DFT results

Within r2SCAN, intermetallic Ag₃Rh₃Ir₆Al₄ [Cm] is found to have a cell volume (32 atoms) of 465.5 Å³.
MgAg3 [Pmmm] was studied in SevenNet-0 (machine-learned potential), where its unit cell volume equals 72.89 Å³ and its number of formula units Z equals 1.
Within r2SCAN, the rubidium neptunium iridium oxide Rb₂Np₃IrO₁₂ [R-3m] is found to have a volume of the unit cell (hexagonal axes) of 939.1 Å³ and a number of formula units Z of 3.
Within PBE, intermetallic NiMo [P4/mmm] is found to have a volume of the conventional unit cell (Z = 1) of 26.37 Å³ and a volume per atom of 13.19 Å³.
In2AlPAs2 [Cm] was studied in r2SCAN, where its volume of the unit cell (Z = 2) equals 306.4 Å³.
Within r2SCAN, the sodium niobium tungsten oxide NaNbWO₆ [Imma] is found to have a unit cell volume of 555.8 Å³ and a number of formula units Z of 4.
Within MACE-MPA-0 (machine-learned potential), TaSbO5 [I4mm] is found to have a cell volume (Z = 2) of 265.6 Å³ and a volume per atom of 18.97 Å³.
Within r2SCAN, GaGeO₃ [P-31m] is found to have a cell volume V (10 atoms) of 125.1 Å³.
cubic strontium hafnium oxide [Pm-3m] was studied in PBEsol, where its unit-cell volume equals 68.70 Å³, its number of formula units Z equals 1 and its volume per atom equals 13.74 Å³.
C₆H₅BrN₂O [P2₁/c] was studied in r2SCAN+rVV10, where its unit cell volume (Z = 4) equals 667.8 Å³.
Within PBEsol, RbScO2 [I-42d] is found to have a volume of the conventional unit cell (Z = 4) of 298.8 Å³.
Within r2SCAN, the barium vanadium nitride Ba₂VN₃ [Cmce] is found to have a volume of the conventional unit cell (48 atoms) of 886.1 Å³ and a volume per atom of 18.46 Å³.
the zirconium telluride Zr₃Te [I-4] was studied in r2SCAN, where its conventional cell volume equals 735.0 Å³ and its number of atoms in the cell equals 32.
the barium strontium hafnium sulfide BaSrHf₂S₆ [P-6m2] was studied in SevenNet-l3i5 (machine-learned potential), where its conventional cell volume (10 atoms) equals 251.6 Å³ and its volume per atom equals 25.16 Å³.
Within vdW-DF-cx, alpha-mercury diiodide (remark: doubtful: it relaxed to a cell whose proportions differ from the given one's by over 8%) is found to have a unit-cell volume (Z = 2) of 224.0 Å³.
Within r2SCAN, the lanthanum ruthenium iridium antimonide La₂RuIr₃Sb₄ [P-4m2] is found to have a unit cell volume (10 atoms) of 217.7 Å³.
the thallium iron nickel oxide Tl₂FeNiO₄ [C2/c] was studied in PBE+U, where its volume of the unit cell equals 435.8 Å³, its number of formula units Z equals 4 and its volume per atom equals 13.62 Å³.
Ge₄SSeTe₂ [P2₁/m] was studied in LDA, where its volume of the unit cell equals 368.0 Å³ and its number of formula units Z equals 2.
Sr2RuInO6 [Fm-3m] was studied in HSE06 (remark: not the ground state), where its cell volume V equals 522.1 Å³, its number of formula units Z equals 4 and its volume per atom equals 13.05 Å³.
Within PBEsol, the scandium strontium vanadium oxide ScSr₂VO₆ [P4/mmm] is found to have a unit cell volume (10 atoms) of 122.6 Å³.
silicon monotelluride [Cmc2₁] was studied in rev-vdW-DF2, where its conventional cell volume (Z = 4) equals 228.1 Å³ and its volume per atom equals 28.51 Å³.
Within HSE06, Cs₂ZnSnTeSe₃ [Cm] is found to have a unit cell volume (16 atoms) of 559.6 Å³.
Within vdW-DF-C09, WReS3Te [P21/m] is found to have a unit cell volume (Z = 2) of 227.7 Å³.
Within AM05, intermetallic Zr₂FeRh [P4/mmm] is found to have a cell volume of 65.18 Å³ and a number of formula units Z of 1.